Simulation summary

PET-OMAD-S (machine-learned potential) predicts that lanthanum orthoantimonate in Cmmm has a unit cell volume (12 atoms) of 181.2 Å³.

DFT (r2SCAN) predicts that NbIr in Pmma has a unit cell volume (4 atoms) of 63.87 Å³ and a volume per atom of 15.97 Å³.

r2SCAN+rVV10 predicts that C16H18Cs2N4O12V2 in P-1 has a unit cell volume (Z = 1) of 587.0 Å³.

DFT (r2SCAN) predicts that AcAlGe in I4_1md has a unit cell volume (12 atoms) of 309.6 Å³ and a volume per atom of 25.80 Å³.

DFT (PBEsol) predicts that ordered CdS0.5Te0.5 in Cm has a unit cell volume of 933.7 Å³ and a number of atoms in the cell of 32.

DFT (r2SCAN) predicts that Pd2CuAu in Fm-3m has a unit cell volume (Z = 4) of 239.2 Å³.

PET-MAD-S 1.6+D3(BJ) (machine-learned potential) gives AsClTe in P3m1 a unit cell volume (3 atoms) of 80.20 Å³.

PET-OMAD-S (machine-learned potential) predicts that HgPb3S6Sn2 in C2/m has a unit cell volume of 579.5 Å³ and a number of atoms in the cell of 24.

DFT (PBEsol) predicts that ordered HgS0.5Te0.5 in P-4m2 has a unit cell volume (4 atoms) of 119.4 Å³ and a volume per atom of 29.86 Å³.

DFT (PBEsol) predicts that AlIrRuTa in R3m has a unit cell volume (hexagonal axes, 12 atoms) of 175.9 Å³ and a volume per atom of 14.66 Å³.

DFT (r2SCAN) gives Be2F8Th in I-4m2 a unit cell volume (Z = 2) of 296.3 Å³ and a volume per atom of 13.47 Å³.

DFT (PBE) predicts that GeNiRuSi in Pm has a unit cell volume (Z = 2) of 110.2 Å³ and a volume per atom of 13.78 Å³.

DFT (r2SCAN) gives La2ScFeO6 in R-3 a unit cell volume (hexagonal axes, Z = 3) of 382.2 Å³.

SevenNet-0 (machine-learned potential) predicts that Ge3O8Si in Cmmm has a unit cell volume of 222.9 Å³, a number of formula units Z of 2 and a volume per atom of 9.288 Å³.

DFT (r2SCAN) predicts that CaLaNi4Sn2 in P-6m2 has a unit cell volume of 159.0 Å³ and a number of atoms in the cell of 8.

DFT (r2SCAN) gives SrMg11Pd in C2/m a unit cell volume (Z = 2) of 606.8 Å³.